First-principles data

Calculations on a Mg substitutional on Cu in CuAlS₂ (P4̄m2, #115) (at the allowed chemical potentials that minimize its formation energy) with r²SCAN with HSE06 band edges (remark: further charges may be stable) yield a formation energy with Fermi level in mid gap of 0.92 eV.
With r²SCAN with HSE06 band edges, we obtain for interstitial Fe in diamond-cubic Ge (Fd-3m) (in the growth that favours it most) (remark: further charges may be stable) a formation energy with Fermi level in mid gap of 2.65 eV.
With r²SCAN with HSE06 band edges, we obtain for an O vacancy in Sc₂(SeO₃)₃ (P6₃/m, #176) (12i site, fractional coordinates 0.17, 0.75, 0.58, growth regime where this defect forms most readily) (remark: further charges may be stable) a formation energy with Fermi level in mid gap of 1.58 eV.
With r²SCAN+rVV10 with HSE06 band edges, we obtain for Co on Sn's site in MgCdSn2As4 (I-4) (site 2d at 0 0.5 0.75, in the growth that favours it most) a formation energy with Fermi level in mid gap of 2.31 eV.
Calculations on an Al substitutional on Mg in Ba₂Mg₃F₁₀ (C2/m, #12) (4i site, fractional coordinates 0.32, 0, 0.98, growth regime where this defect forms most readily) with r²SCAN with HSE06 band edges yield a formation energy with Fermi level in mid gap of -1.51 eV.
With r²SCAN+rVV10 with HSE06 band edges, we obtain for a Ga vacancy in La₃ZnGaSe₇ (P6₃, #173) (at the allowed chemical potentials that minimize its formation energy) (remark: further charges may be stable) a formation energy with Fermi level in mid gap of 2.04 eV.
With r²SCAN with HSE06 band edges, we obtain for an O vacancy in ZrGe₂O₆ (C2/c, #15) (at (0.13, 0.49, 0.95), Wyckoff 8f, defect E_form minimized over allowed chemical potentials) a formation energy with Fermi level in mid gap of 0.47 eV.
Calculations on a Cu-on-Al antisite defect in 2H-CuAlO₂ (P6₃/mmc, #194) (at the allowed chemical potentials that minimize its formation energy) with r²SCAN with HSE06 band edges (remark: further charges may be stable) yield a formation energy with Fermi level in mid gap of 0.24 eV.
Calculations on Sr on Ag's site in AgCu2PS4 (I-42m) (in the growth that favours it most) with r²SCAN with HSE06 band edges yield a formation energy with Fermi level in mid gap of 1.99 eV.
Calculations on a Sr vacancy in SrCuInS₃ (P2₁/m, #11) (at the allowed chemical potentials that minimize its formation energy) with r²SCAN with HSE06 band edges (remark: further charges may be stable) yield a formation energy with Fermi level in mid gap of -0.15 eV.
With r²SCAN with HSE06 band edges, we obtain for an interstitial Na atom in cubic Dy₂O₃ (at the allowed chemical potentials that minimize its formation energy) a formation energy with Fermi level in mid gap of 0.46 eV.
Calculations on interstitial O in In2Ge2O7 (Fd-3m) (in the growth that favours it most) with r²SCAN with HSE06 band edges (remark: further charges may be stable) yield a formation energy with Fermi level in mid gap of 3.29 eV.
With r²SCAN+rVV10 with HSE06 band edges, we obtain for a Cd-on-Zn antisite defect in MgCd₂ZnSe₄ (I4̄, #82) (at the allowed chemical potentials that minimize its formation energy) a formation energy with Fermi level in mid gap of 0.04 eV.
Calculations on a Bi vacancy in monoclinic Bi₂O₃ (site 4e, (x, y, z) = (0.02, 0.18, 0.36), μ limit with the lowest defect E_form) with r²SCAN with HSE06 band edges (remark: further charges may be stable) yield a formation energy with Fermi level in mid gap of 1.20 eV.
Calculations on a Zr vacancy in Ba₂PtZrO₆ (Fm3̄m, #225) (at the allowed chemical potentials that minimize its formation energy) with r²SCAN with HSE06 band edges (remark: further charges may be stable) yield a formation energy with Fermi level in mid gap of 1.56 eV.
With r²SCAN with HSE06 band edges, we obtain for O vacancy in MgSn2O3 (Pnma) (site 4c at 0.09 0.25 0.05, in the growth that favours it most) (remark: further charges may be stable) a formation energy with Fermi level in mid gap of 1.74 eV.
Calculations on Zn on Cu's site in CuZn2InSe4 (I-42m) (in the growth that favours it most) with r²SCAN with HSE06 band edges yield a formation energy with Fermi level in mid gap of 0.03 eV.
Calculations on Cu vacancy in Cu2HgSiSe3S (Cm) (in the growth that favours it most) with r²SCAN with HSE06 band edges yield a formation energy with Fermi level in mid gap of 0.29 eV.
With r²SCAN with HSE06 band edges, we obtain for an O vacancy in Ba(NO₃)Cl (Pnma, #62) (Wyckoff position 8d at (0.07, 0.55, 0.35), chemical potentials set by the host's decomposition phases) (remark: further charges may be stable) a formation energy with Fermi level in mid gap of 1.02 eV.
With r²SCAN with HSE06 band edges, we obtain for Fe on Li's site in Li4GeO4 (Cmcm) (site 8g at 0.15 0.27 0.25, in the growth that favours it most) a formation energy with Fermi level in mid gap of 0.98 eV.
Calculations on an Al vacancy in w-AlN (at the allowed chemical potentials that minimize its formation energy) with r²SCAN with HSE06 band edges yield a formation energy with Fermi level in mid gap of 6.41 eV.
With r²SCAN with HSE06 band edges, we obtain for interstitial O in MgSeO₄ (Pnma, #62) (at the chemical potentials of the host's decomposition phases) a formation energy with Fermi level in mid gap of 2.66 eV.
Calculations on an Al substitutional on Hf in Hf₂ON₂ (P1, #1) (1a site (0.53, 0.76, 0.72), most favorable growth conditions for the defect) with r²SCAN with HSE06 band edges (remark: further charges may be stable) yield a formation energy with Fermi level in mid gap of 2.30 eV.
With r²SCAN+rVV10 with HSE06 band edges, we obtain for a Sr substitutional on Ba in rock-salt BaTe (at the allowed chemical potentials that minimize its formation energy) a formation energy with Fermi level in mid gap of 0.01 eV.